Compound & Space group & Method & Remark & ΔE$_{f}$ [eV atom⁻¹] \\
\hline
La$_{4}$MgIn$_{12}$ & Im-3m & r²SCAN & - & -0.56 \\
HgMoO$_{4}$ (mercuric molybdate) & C2/c & TPSS & doubtful: it includes the strain energy of another functional's geometry & -1.39 \\
Ca$_{2}$PtSnO$_{6}$ & P2$_{1}$/c & r²SCAN & - & -2.11 \\
BaSbAsO6 & P-31m & HSE & doubtful: it includes the strain energy of another functional's geometry & -1.87 \\
CsCl-type CsAu & Pm-3m & r2SCAN+D4 & - & -0.32 \\
Sc6AlSb2 & P-62m & r²SCAN & - & -0.70 \\
LaCo$_{2}$PaO$_{6}$ & R-3 & r2SCAN+U & - & -2.79 \\
ZrVMo$_{2}$N$_{4}$ & P3m1 & GGA-PBEsol & - & -0.97 \\